Simulation summary

FeTa5(110) in No. 123, t_film = 4.5 Å by vdW-DF-cx -> total magnetic moment per atom 0.00 μB per atom